{"compound": "S1 Se3 Zr5", "space_group": "Cm", "method": "PBEsol", "unit-cell volume [Å³]": 378.2, "number of formula units Z": 2}